Calculated properties

[r²SCAN] V3Ni12Al [No. 187]: E_above_hull = 13 meV per atom, cohesive energy E_c = 4.86 eV/atom, DOS(E_F) = 0.52 per eV per atom, band-structure Sommerfeld coefficient γ_band = 19.7 mJ/(mol K²), theoretical density = 8.43 g/cm3